Calculated properties

When LaPtSb in F-43m is calculated with r2SCAN+rVV10, the elastic constant (C11) is 168 GPa, the elastic constant (C12) is 59.7 GPa and the elastic constant (C44) is 20.0 GPa.

We ran r2SCAN meta-GGA on Pd7SnP2 in I4/mmm and found that its elastic constant (C11) is 233 GPa, its elastic constant (C12) is 157 GPa, its elastic constant (C13) is 121 GPa, its elastic constant (C33) is 256 GPa, its elastic constant (C44) is 52.1 GPa and its elastic constant (C66) is 18.7 GPa.

We ran r2SCAN+U on CaNi2F6 in P-31m and found that its elastic constant (C11) is 141 GPa, its elastic constant (C12) is 74.3 GPa, its elastic constant (C13) is 69.6 GPa, its elastic constant (C33) is 97.3 GPa, its elastic constant (C44) is 48.4 GPa and its elastic constant (C15) is 10.0 GPa.

When Gd7YO12 in I212121 is calculated with r2SCAN and HSE06, the elastic constant (C11) is 209 GPa, the elastic constant (C12) is 110 GPa, the elastic constant (C13) is 110 GPa, the elastic constant (C22) is 208 GPa, the elastic constant (C23) is 110 GPa and the elastic constant (C33) is 209 GPa.